DFT results

DFT (r2SCAN) run on Y3Pt4Sn4 (space group Immm) finished: imaginary dielectric function ε2 (interband only) at 0.5 eV = 45, imaginary dielectric function ε2 (interband only) at 0.75 eV = 34, imaginary dielectric function ε2 (interband only) at 1 eV = 30, imaginary dielectric function ε2 (interband only) at 1.25 eV = 27, imaginary dielectric function ε2 (interband only) at 1.5 eV = 19, imaginary dielectric function ε2 (interband only) at 2 eV = 14
DFT (r2SCAN) run on Ag4CuF7 (space group C2/m) finished: NN Cu–F separation = 1.91 Å, NN Ag–F separation = 2.25 Å